r²SCAN gives Sc2Pt2Al3Si (Cm) a C44 of 103 GPa, a C55 of 76.8 GPa, a C66 of 65.1 GPa, a C15 of 1.2 GPa, a C25 of 4.1 GPa and a C35 of 6.0 GPa.
r²SCAN predicts that Zr3O3N2 (Cmc2_1) has a C44 of 88.0 GPa, a C55 of 88.2 GPa and a C66 of 32.7 GPa.
r²SCAN predicts that Ca2GeAs2 (P2_1/c) has a C46 of -5.9 GPa.
r²SCAN gives ZrPd2Pt8 (C2/m) a C11 of 332 GPa, a C12 of 212 GPa, a C13 of 159 GPa, a C22 of 298 GPa, a C23 of 215 GPa and a C33 of 322 GPa.
r2SCAN+rVV10 gives HfNBr (Pmmn) a C11 of 183 GPa, a C12 of 53.9 GPa, a C13 of 12.5 GPa, a C22 of 178 GPa, a C23 of 15.0 GPa and a C33 of 32.0 GPa.
r²SCAN gives LiSmO2 (P2_1/c) a C44 of 49.4 GPa, a C55 of 74.7 GPa, a C66 of 85.1 GPa, a C15 of 29.3 GPa, a C25 of -9.7 GPa and a C35 of -27.2 GPa.
r²SCAN predicts that ZrNbGa (I4/mmm) has a C11 of 173 GPa, a C12 of 161 GPa, a C13 of 77.8 GPa, a C33 of 272 GPa, a C44 of 78.1 GPa and a C66 of 113 GPa.
r2SCAN+U+rVV10 predicts that Mn3GeCl8 (R-3m) has a C11 of 62.8 GPa, a C12 of 20.4 GPa, a C13 of 10.9 GPa, a C33 of 24.7 GPa, a C44 of 6.6 GPa and a C14 of 1.4 GPa.
r²SCAN predicts that LaFeRu (Imma) has a C44 of 24.4 GPa, a C55 of 36.2 GPa and a C66 of 18.7 GPa.
r2SCAN+rVV10 predicts that AgScTe2 (P2/m) has a C46 of -1.4 GPa.
r2SCAN+rVV10 gives HfP2S7 (Fddd) a C44 of 19.1 GPa, a C55 of 12.6 GPa and a C66 of 12.1 GPa.
r²SCAN predicts that SrZrSi3O9 (P-6c2) has a C11 of 171 GPa, a C12 of 66.9 GPa, a C13 of 83.8 GPa, a C33 of 206 GPa and a C44 of 51.1 GPa.